Simulation summary

Calculations on In₂LiNaCl₄ [P1] with r2SCAN+rVV10 yield an E_hull of 63 meV/atom, a cohesive energy of the solid of 3.17 eV/atom and a density of 3.24 g/cm^3. Calculations on ErP [Fm-3m] with DFT-r2SCAN yield a plasma frequency of 2.0 eV, a Fermi-surface rms of the electron group velocity of 0.66 ×10⁶ m/s, a sum of the spin-up and spin-down DOS at the Fermi energy of 0.08 per eV per atom, an electron-phonon coupling strength of 0.10, an electron-phonon coupling parameter for transport of 0.11 and a phonon energy at 50% of the integrated transport EPC strength λ_tr of 31 meV. Calculations on OsTi₂ [P3̄m1] with DFT-PBEsol yield a lowest q = 0 optical phonon frequency ν_opt (minus sign if imaginary) of 134.2 cm^-1. Calculations on CsEuC₂O₆ [C2/c] with DFT-r2SCAN yield a fully spin-polarised energy range at the top of the valence band of 0.34 eV and a conduction band edge splitting ΔE_c between spin channels of 4.12 eV. With HSE06 + spin-orbit coupling, we obtain for mobile electrons in GaCu₂BS₄ [I4̄] a Seebeck coefficient α for a doping density of 1e+18/cm³ at room temperature of -427 μV K⁻¹, a Seebeck coefficient α for a doping density of 1e+19/cm³ at room temperature of -237 μV K⁻¹, a Seebeck coefficient α for a doping density of 1e+20/cm³ at room temperature of -121 μV K⁻¹ and a Seebeck coefficient α for a doping density of 1e+21/cm³ at room temperature of -53 μV K⁻¹. With r2SCAN+rVV10, we obtain for NaYPaS4 [Imma] a modulus of the Pa atomic spin moment with SO coupling of 0.84 Bohr magnetons and a net spin magnetic moment including spin–orbit interaction of 0.93 μB per formula unit. Calculations on ZrTi2GaC [P4/mmm] with DFT-r2SCAN (remark: metallic, and in good metals electrons carry most of the heat) yield a bulk/shear modulus ratio of 1.68, a v_l of 6.91 km s⁻¹, a transverse elastic wave velocity v_t of 3.98 km s⁻¹, a Debye-averaged speed of sound of 4.42 km s⁻¹, a θ_Debye of 526 K and a lower limit of lattice thermal conductivity of 1.3 W/m-K. Calculations on WMn₂Ge [Pmmm] with r2SCAN + spin-orbit coupling yield a magnetocrystalline anisotropy constant of 5.88 MJ/m³ and a magnetic anisotropy ΔE of 1.0 meV per magnetic atom. Calculations on AuLaBaSe₃ [P2₁/m] with r2SCAN+rVV10 yield a b-axis hole effective mass of 0.37 m0, a hole mass 4° off the bc-plane normal of 6.7 m0 and an effective hole mass along a direction tilted 4° from the c axis of 30 m0. Calculations on ThNiSiH [P3m1] with DFT-r2SCAN yield a free-carrier plasma energy without interband screening of 3.72 eV, a smallest eigenvalue of the unscreened plasma frequency tensor of 3.14 eV, an energy of the lowest-lying plasmon of 15.10 eV, a solar absorptivity of the opaque material of 51 %, a T_lum (film thickness 10 nm) of 30 % and a width of the energy range where the principal components of Re ε differ in sign of 0.00 eV. Calculations on the (0001) surface of Pt3In [P63/mmc] (11.5 Å film) with DFT-PBEsol yield an average DOS within approximately ±0.2 eV of the Fermi level of 0.915 states/eV per atom. Calculations on Ga₂Ag₄Ba₃ [C2/m] with DFT-r2SCAN yield a saturation magnetic polarisation J_s of 0.047 T and a spin polarisation at the Fermi level of 1 %. Calculations on CrPd14Cu [P4/mmm] with DFT-r2SCAN yield a saturation magnetic polarisation J_s of 0.042 T and a spin polarisation at the Fermi level of 42 %. Calculations on mobile electrons in HgAsP [P3m1] with r2SCAN + spin-orbit coupling (remark: The undoped crystal's own electrons and holes change the coefficient by 10 μV/K or more up to 10¹⁸ per cm³ at 600 K and up to 10¹⁹ at 900 K, and the second set's often at heavier doping and lower temperature too. Those values hang on the gap, and on giving electrons and holes the same relaxation time. r2SCAN usually makes a gap too narrow. HSE06 gives these bands a gap of 0.61 eV) yield a Seebeck coefficient α for a doping density of 1e+18/cm³ at 900 K of -152 μV K⁻¹, a Seebeck coefficient α for a doping density of 1e+19/cm³ at 900 K of -276 μV K⁻¹, a Seebeck coefficient α for a doping density of 1e+20/cm³ at 900 K of -232 μV K⁻¹ and a Seebeck coefficient α for a doping density of 1e+21/cm³ at 900 K of -100 μV K⁻¹. With DFT-r2SCAN, we obtain for Zr2ZnN [Cmcm] a main component V_zz of the EFG tensor at Zn of 4.89 ×10²¹ V/m², an asymmetry parameter η of the Zn EFG tensor of 0.24, an abs(C_Q) for Zn of 14.4 MHz, a highest nuclear quadrupole resonance frequency of zinc of 4.28 MHz, a main component V_zz of the EFG tensor at N of -1.59 ×10²¹ V/m² and an asymmetry parameter η of the N EFG tensor of 0.11. Calculations on amorphous As₁₆Te₁₀Se₄₈S₂₆ (at.%) with r2SCAN+rVV10 (remark: a learned potential made the glass) yield a density of 3.96 g/cm^3. Calculations on a randomly mixed alloy of AgIn₀.₉Al₀.₁O₂ [R3̄m] with DFT-r2SCAN yield an E_f of -1.32 eV/atom. With DFT-HSE06, we obtain for the (11-20) surface of Er3CuSnS7 [P63] (ending in Er over Er and 3 S, from the bulk band edges) (remark: 4f levels left out) a surface electron affinity of 2.40 eV. Calculations on holes in CsLi2(OH)3 [P21/m] with HSE06 + spin-orbit coupling (remark: The holes are so heavy that they may hop rather than move in bands, which the calculation assumes) yield a Seebeck coefficient α for a doping density of 1e+18/cm³ at room temperature of 755 μV K⁻¹, a Seebeck coefficient α for a doping density of 1e+19/cm³ at room temperature of 557 μV K⁻¹, a Seebeck coefficient α for a doping density of 1e+20/cm³ at room temperature of 363 μV K⁻¹ and a Seebeck coefficient α for a doping density of 1e+21/cm³ at room temperature of 188 μV K⁻¹. With r2SCAN+rVV10, we obtain for NbOF₃ (niobium oxide trifluoride) [Cmcm] (T = 300 K) a median group speed of heat-carrying modes in the direction of best heat conduction of 3.5 km s⁻¹ and a median relaxation time τ of the heat carriers in the direction of maximum thermal conductivity of 1.3 ps. With DD-RSH-CAM, we obtain for a vacancy on the F sublattice in Zr₂CaF₁₀ [C2/c] a (0/1+) charge transition level above the VBM of 9.78 eV, a (0/1+) charge transition level below the CBM of 2.51 eV, a (1-/0) charge transition level above the VBM of 10.88 eV and a (1-/0) charge transition level below the CBM of 1.41 eV. Calculations on CdMgLi₂ [Fm3̄m] with DFT (LDA) yield an average DOS within approximately ±0.2 eV of the Fermi level of 0.340 states/eV per atom and an average band velocity magnitude at E_F of 9.825 10⁵ m/s. With DFT-r2SCAN, we obtain for Nb3O7F [Cm] (at 600 K) a cutoff frequency for 50% of the phonon heat transport in 100 nm grains of 136 cm^-1 and a cutoff frequency for 90% of the phonon heat transport in 100 nm grains of 813 cm^-1. With DFT-r2SCAN, we obtain for orthorhombic indium orthovanadate(011) surface (2 O termination above 2 O and V) a height of occupied surface states above the valence-band maximum (VBM) of 0.67 eV and an average surface stress (f_xx + f_yy)/2 (positive in tension) of 0.4 N/m.